r²SCAN shifted to the HSE06 gap predicts that Li2In(HPO4)(PO4) [No. 4] has a refractive index at 589 nm in a direction 32° from the a axis of 1.62, a RI at 589 nm (along b) of 1.63 and a refractive index n for 589 nm light polarised at 45° to the c axis of 1.64.

HSE06 hybrid DFT predicts that CaSeO3 [No. 14] (biaxial ε∥ = -1.5%, (010) plane) has a computed minimum vertical band gap of 6.100 eV.

r²SCAN+rVV10 gives Rb2CrSe2 [No. 72] a conduction-band effective mass of 9.90 m_0.

r2SCAN meta-GGA gives Hf2Pd2AlSb [No. 122] a B/G ratio of 2.13, a compressional wave velocity of 4.72 km s⁻¹, a vt of 2.54 km s⁻¹, a Debye velocity of 2.84 km s⁻¹, a θD of 309 K and an amorphous limit of the lattice thermal conductivity of 0.73 W/(m K).

r2SCAN meta-GGA predicts that V4GaAl4 [No. 139] has a fractional change in magnetic moment per fractional change in volume of 2.37 and an inverse volume compressibility of 110 GPa.

HSE06 hybrid DFT predicts that Nb on Zr's site in Zr2N2Se [P63/mmc] has a (+/0) level relative to the valence band maximum of 1.14 eV and a (+/0) level's depth below the conduction band minimum of 0.01 eV.

HSE06 hybrid DFT gives NaScSiO4 [No. 62] a computed direct gap Eg^dir of 6.46 eV and a computed energy gap including spin-orbit interaction of 6.37 eV.

SevenNet-l3i5+D3(BJ) (machine-learned potential) gives Ba3Sc3Ge2SbO14 [No. 150] a lowest optical phonon frequency at Γ (imaginary shown as negative) of -68.95 cm⁻¹.